First-principles data

MACE-MPA-0 (machine-learned potential) run on Ca2La4In2SO (I4/mmm, #139) finished: volume of the conventional unit cell = 569.1 Å³, number of formula units Z = 2
r2SCAN+U+rVV10 run on Co5(TeO3)4Cl2 (C2/c, #15) finished: conventional cell volume (92 atoms) = 1364 Å³
PBE run on Zr3AlC2 MAX phase (P6_3/mmc, #194) finished: unit cell volume (Z = 2) = 193.8 Å³
r2SCAN run on ScV4Si3 (Amm2) finished: cell volume V = 457.6 Å³, number of atoms in the cell = 32, volume per atom = 14.30 Å³
optB86b-vdW run on SbCl5·H2O (P1, #1) finished: volume of the conventional unit cell = 203.8 Å³, number of atoms in the cell = 9
PBEsol run on Ba2HfPbO6 (P4/mmm, #123) finished: unit cell volume (10 atoms) = 149.9 Å³, volume per atom = 14.99 Å³
PET-MAD-S 1.6 (machine-learned potential) run on YB2C2 (P4/mbm, #127) finished: conventional cell volume = 103.9 Å³, number of atoms in the cell = 10
PBEsol run on ZrTaSn (P4/nmm, #129) finished: cell volume = 123.7 Å³, number of formula units Z = 2